DFT results

The (312) facet of HgCd4S5 in I-4 was studied in r2SCAN+rVV10, where its surface semilocal ionization energy equals 6.09 eV and its surface EA (semi-local DFT) equals 4.91 eV.
The (100) facet of foordite (tin niobate) (against: water) was studied in r2SCAN+rVV10, where its surface semilocal ionization energy equals 5.25 eV and its surface EA (semi-local DFT) equals 3.37 eV.
Within r2SCAN+rVV10, the (100) facet of SnTe (stannous telluride) in I4/m is found to have a surface semilocal ionization energy of 4.56 eV and a surface EA (semi-local DFT) of 3.92 eV. Experimentally, SnTe (cubic, Fm-3m) has a surface electron affinity of 4.5 eV (298 K).